According to DFT (PBEsol), Ag15Ni2O3 (P-3m1) has a unit cell volume (20 atoms) of 295.8 Å³ and a volume per atom of 14.79 Å³. At the r2SCAN meta-GGA level, In7P2AsSb4 (R3m) shows a unit-cell volume (hexagonal axes) of 1322 Å³, a number of formula units Z of 3 and a volume per atom of 31.47 Å³. According to HISS, Ta2TiMoSi4 (Pmm2) has a unit cell volume (Z = 1) of 120.1 Å³ and a volume per atom of 15.02 Å³. According to r2SCAN meta-GGA, K2TeCl4I2 (I4/m) has a volume of the unit cell (Z = 2) of 624.5 Å³ and a volume per atom of 34.69 Å³. At the PET-OMat-S+D3(BJ) (machine-learned potential) level, ZnTe shows a cell volume of 225.7 Å³ and a number of atoms in the cell of 8. At the r2SCAN meta-GGA level, Ni2Sc (Fd-3m) shows a conventional cell volume of 321.1 Å³ and a number of formula units Z of 8. At the HSE06 hybrid DFT level, GaCdCuS3 (Cm) shows a unit cell volume (Z = 2) of 251.8 Å³ and a volume per atom of 20.98 Å³. At the DFT (PBEsol) level, RbLiWO4 (I-4) shows a unit cell volume (14 atoms) of 260.2 Å³.